| Formula | Space group | Theory | Magnetic moment [μB per formula unit] |
|---|---|---|---|
| LiIrGe | No. 129 | PBEsol | 0.00 |
| Ba3PdO4 | No. 71 | r²SCAN+rVV10 | 0.00 |